DFT results

1. orthorhombic Al2SiO5 (No. 58), silicon monovacancy: r2SCAN with HSE06 band edges (remark: further charges may be stable) transition level above valence band (+2/+1) 1.11 eV, transition level below conduction band (+2/+1) 5.71 eV, transition level above valence band (+1/0) 2.10 eV, transition level below conduction band (+1/0) 4.73 eV, transition level above valence band (0/-1) 2.99 eV, transition level below conduction band (0/-1) 3.84 eV
2. tetragonal K3Ta(O2)4 (No. 121): DFT (r2SCAN) mean electron mass 1.70 m_e
3. tetragonal ordered Ba0.75Sr0.25S(001) (No. 123), top layer BaS, then BaS and BaS, from the bulk band edges: r2SCAN+rVV10 surface ionization energy 4.5 eV
4. AgSnBi (I4mm): DFT (LDA) lowest optical phonon at the zone centre (negative if imaginary) 31.65 cm⁻¹
5. M'-YTaO4 (No. 13): optB88-vdW mean electron mass 1.70 m_e
6. trigonal MgTiTeO6 (No. 163): DFT (r2SCAN) quadrupole coupling size (O) 5.90 MHz, highest NQR line (O) 1.69 MHz
7. rhombohedral Fe3Si2 (No. 166), (0001) in-plane biaxial strain of -0.75%: PBEsol+DMFT largest lasting moment of a d shell in the paramagnet 0.904 μB, largest instantaneous moment of a d shell 1.891 μB, mass enhancement of the quasiparticles 2.265
8. rhombohedral ordered Hg0.5Zn0.5S (No. 160): mBEEF theoretical band gap 1.0 eV